Simulation summary

Crystal, Space group, System, Method, Input longitudinal modulus for the AMSET calculation [GPa]
orthorhombic Y3GaS6, Cmc2_1, -, strained cells' stresses (r2SCAN), 113
Mg4CdSe5, P3m1, "temperature: 900, carriers: electrons, doping: 19", r2SCAN, 72
tetragonal Ga2TeSe2, I4_1md, "temperature: 900, bands: hse06, carriers: electrons, doping: 19", strained cells' stresses (r2SCAN+rVV10), 55
tetragonal MgBeSn2P4, I-4, -, strained cells' stresses (r2SCAN+rVV10), 124